orthorhombic MnFe3Co3Pt (space group Pmm2); DFT-PBEsol (remark: another spin order may be lower); magnetic moment per formula unit: 15.49 μB